Simulation summary

Formula & Space group & Case & Method & Remark & Top optical phonon [cm⁻¹] \\
\hline
CoB & Pnma, No. 62 & - & HISS & without LO-TO splitting & 743 \\
Li$_2$RbSb & Fm$\bar{3}$m, No. 225 & - & HSE12 & without LO-TO splitting & 230 \\
Ba3Ti2O7 & I4/mmm & - & MACE-MPA-0 (machine-learned potential) & without LO-TO splitting & 608 \\
TiCaO$_3$ & Imma, No. 74 & - & r2SCAN & has imaginary modes; without LO-TO splitting & 831 \\
SnHgAg$_2$Se$_3$Te & Cm, No. 8 & - & N12 & without LO-TO splitting & 216 \\
Ta2CO & P4/mmm & - & rev-vdW-DF2 & without LO-TO splitting & 524 \\
BiSrCsBr$_6$ & P312, No. 149 & +1.6% biaxial strain in the (11-20) plane, other dimensions held & PBEsol & without LO-TO splitting & 157 \\
Pd$_4$Y$_3$LaO$_{10}$ & Pm, No. 6 & +2.4% biaxial strain in the (001) plane, other dimensions held & PBEsol & without LO-TO splitting & 561 \\
KAg3Mn(CN)6 & P312 & - & r2SCAN & without LO-TO splitting & 2212 \\
ReNd$_3$O$_7$ & Cmcm, No. 63 & - & r2SCAN & has imaginary modes; without LO-TO splitting & 771 \\
Ga$_2$In$_2$PAs$_3$ & R3m, No. 160 & - & PBEsol & without LO-TO splitting & 318 \\
Ga4AlP5 & I-4m2 & - & PBEsol & without LO-TO splitting & 455 \\
Rh$_2$BaGe$_4$S$_6$ & Pbca, No. 61 & - & r2SCAN & without LO-TO splitting & 414 \\
ThLi$_2$K$_2$O$_4$ & C2/m, No. 12 & - & r2SCAN & without LO-TO splitting & 570 \\
ZnRh$_2$CaSr & Imm2, No. 44 & - & PBEsol & without LO-TO splitting & 226 \\
In$_4$S$_2$Te$_3$Se & P1, No. 1 & - & r2SCAN & without LO-TO splitting & 337 \\